NiMnTe4 (space group P2/m); r²SCAN+rVV10; magnitude of the spin contribution to the nickel magnetic moment in the presence of SOC: 0.20 Bohr magnetons; magnitude of the spin contribution to the manganese magnetic moment in the presence of SOC: 3.64 Bohr magnetons; total spin moment M_spin with spin–orbit coupling (SOC): 3.35 μB per formula unit
C7H9ClN4O4S (space group P-1); r²SCAN+rVV10; B0: 18 GPa
magnesium indium telluride (space group I-4), electrons in the conduction band; r²SCAN+SOC; maximum power factor per unit relaxation time (PF/τ) for Seebeck magnitudes ≥ 100 μV/K at 300 K: 9.0 ×10¹⁰ W/(m K² s)
Ba2PN3 (space group Cmce); r2SCAN; single-particle level of the hole polaron measured from the VBM: 0.56 eV; self-trapped hole (STH) binding energy: 0.11 eV
RbPb2Br5 (space group I4/mcm); r²SCAN+rVV10; distance to the convex hull: 0.0 meV per atom; crystal binding energy relative to isolated atoms: 3.13 eV per atom; ρ_calc: 5.88 g/cc; ΔEf with SOC: -1.253 eV per atom
NdBi2O4Br (space group P4/mmm), substitutional Sn impurity at the Bi site; r²SCAN with HSE06 band edges; E_ZPL (hole capture, initial charge -1): 1.61 eV; relaxation energy E_rel (hole capture, initial charge -1): 0.83 eV; average phonon energy ⟨ħω⟩ for hole trapping at a defect of charge -1: 41 meV; lower bound on the Huang–Rhys factor S for hole capture in charge state -1: 20.4; classical activation energy for non-radiative capture of a hole by the defect with charge -1: 0.18 eV; emission peak energy for radiative hole capture in charge state -1: 0.78 eV
Ti3Mo5 (space group P4/mmm); LDA; DOS within ~0.2 eV of EF: 1.072 states/eV per atom
trigonal CaCd2P2 (0001) deposited on rhombohedral molybdenum disulfide (0001); r²SCAN+rVV10; work of separation (WoS): 0.47 J m⁻²; shortest nearest-neighbor distance across the interface: 2.87 Å; interfacial dipole: -0.62 eV
Sc3Au2Zn9 (space group Immm); r2SCAN; Fermi-level density of states: 0.49 per eV per atom
LiSb3O4Cl2 (space group Amm2), biaxial ε∥ = +1%, (100) plane; HSE06; unit-cell parameter a: 5.274 Å; lattice parameter b: 5.344 Å; lattice constant c: 11.94 Å; ρ_calc: 5.003 g/cc; mean nearest-neighbour distance: 2.317 Å; shortest bond length from Li to its first coordination sphere: 2.067 Å
La2Rh4GeP3 (space group P-4m2); r2SCAN; average Bader volume of La: 19.7 Å^3; average Bader volume of Rh: 17.5 Å^3; average Bader volume of Ge: 14.6 Å^3; average Bader volume of P: 16.4 Å^3
YRu4Sb12 (space group Im-3), Mössbauer hyperfine parameters of 121Sb; r2SCAN; chemical isomer shift of antimony with respect to InSb: -0.32 mm/s; Sb quadrupole coupling constant: 8.46 mm/s; Sb-site Vzz: -19.3 ×10²¹ V/m²; EFG asymmetry parameter η at the Sb site: 0.44
ilmenite-type CaPbO3 (space group R-3); r²SCAN+rVV10; magnetization M: 0.00 μ_B/atom
Tl3OsF8 (space group P6_3mc); r2SCAN; average volume per atom: 17.9 Å3/atom
3R-MoSeS (space group R3m), S on Mo's site; r²SCAN+rVV10 with HSE06 band edges; (0/-1) charge transition level above the VBM: 0.63 eV; (0/-1) charge transition level below the CBM: 0.74 eV; (-1/-2) charge transition level above the VBM: 1.13 eV; (-1/-2) charge transition level below the CBM: 0.23 eV
CdCON2H4Cl2 (space group P-1), O-site vacancy, chemical potentials set by the host's decomposition products; r²SCAN+rVV10 with HSE06 band edges (remark: further charges may be stable); ΔEf(q = +2) with the Fermi energy at the VBM: -1.49 eV; ΔEf(q = 0) with the Fermi energy at the VBM: 1.37 eV
SrZn2F6 (11-20) surface (space group P-31m), d_slab = 10.6 Å; HSE06; γ_surf: 0.52 J m⁻²
Bi2PtIr2Te4 (space group P-3m1); r²SCAN+rVV10; exfoliation energy normalised by in-plane area: 50.7 meV Å⁻²; exfoliation energy without dispersion correction: 27.7 meV Å⁻²
Cs3La2BiSe6 (space group C2/m); r²SCAN+rVV10; me* (2° from c*): 0.59 m_e; me*[010]: 0.73 m_e; electron effective mass in a direction tilted 2 degrees from the a axis: 0.74 m_e
Hf2Se3Te (space group Cm), at 4 GPa; rVV10; lowest zone-centre optic mode frequency (negative when imaginary): 57.10 cm^-1
Ag2PbSnCl6 (space group R3); r²SCAN+rVV10; effective hole mass parallel to the ab plane: 2.7 m_e; hole effective mass along the c axis: 2.2 m_e
Ba3CrNp2O9 (space group Cm); r²SCAN+U; average volume per atom: 15.3 Å3/atom
Rb3LaCl6 (space group C2/m), (010) surface, 8.0 Å film; HSE06; mean nearest-neighbour distance: 2.912 Å; vertical distance between the film's topmost and bottommost nuclei: 6.667 Å; shortest interatomic contact: 2.705 Å
La6Ir2PtAu3 (space group C2/m); r2SCAN; elastic constant C11: 102 GPa; elastic constant C12: 48.2 GPa; elastic constant C13: 52.5 GPa; elastic constant C22: 102 GPa; elastic constant C23: 52.6 GPa; elastic constant C33: 86.9 GPa
Li4TeO5 (space group P-1); r2SCAN; ρ_calc: 4.30 g/cc; formation energy ΔEcp relative to the most competing phases: -47 meV per atom; crystal binding energy relative to isolated atoms: 4.19 eV per atom
Sc4Se3S (space group Pm-3m); r2SCAN; ρ_calc: 4.73 g/cc; formation energy ΔEcp relative to the most competing phases: 67 meV per atom; crystal binding energy relative to isolated atoms: 5.19 eV per atom; electronic density of states at the Fermi level N(EF): 0.58 per eV per atom
AgPdP2O7 (space group C2); r2SCAN; electron occupation of the 4d subshell per silver atom: 9.6; occupied Ag 4d band center relative to the valence band maximum: -2.34 eV; electron occupation of the 4d subshell per palladium atom: 8.3; occupied Pd 4d band center relative to the valence band maximum: -2.46 eV; electron occupation of the 3p subshell per phosphorus atom: 1.1; occupied P 3p band center relative to the valence band maximum: -6.52 eV
TiV2Sb (space group P42/mmc); r²SCAN+SOC; orbital magnetic moment of vanadium with spins along c: -0.015 Bohr magnetons; orbital moment μL of V for spins parallel to the a axis: -0.016 Bohr magnetons
MoTeO6 (space group R-3), electrons in the conduction band; r²SCAN+SOC; Seebeck coefficient at 900 K and a carrier concentration of 1e+18 cm⁻³: -707 μV/K; Seebeck coefficient at 900 K and a carrier concentration of 1e+19 cm⁻³: -509 μV/K; Seebeck coefficient at 900 K and a carrier concentration of 1e+20 cm⁻³: -314 μV/K; Seebeck coefficient at 900 K and a carrier concentration of 1e+21 cm⁻³: -140 μV/K
BaVOF4 (space group Fdd2); r²SCAN+U; shear modulus: 24.6 GPa; Young's modulus E: 64.0 GPa; lateral contraction ratio ν: 0.30; ρ_calc: 4.65 g/cc; bulk modulus: 53.1 GPa; AU: 0.23
Pnma GeSe(001) on Fd-3m Si(110), fit 2; r²SCAN+rVV10 with HSE06 band edges; valence band offset of GeSe with respect to Si: -0.0243 eV; conduction band offset of GeSe with respect to Si: 0.192 eV
ZrCo4Ag (space group F-43m); r2SCAN; plasma frequency: 3.90 eV; rms band velocity at the Fermi level: 2.72 ×10⁵ m/s; ρλ: 10.4 ×10⁻¹⁶ Ω m²; spin polarization of the current: 36 %